Calculated properties

At the PBEsol+DMFT level, W2Ru in P-3m1 (on the lattice of V2Ru) shows a theoretical band gap of 0.00 eV. According to r2SCAN+rVV10, Zr3InS in Cmcm has a theoretical band gap of 0.00 eV. According to r2SCAN, TaCo6Ti5 in Cmmm, No. 65 (under 10 GPa) has a theoretical band gap of 0.00 eV. At the r2SCAN level, CaAuNiGe2 in I-4m2 shows a theoretical band gap of 0.00 eV.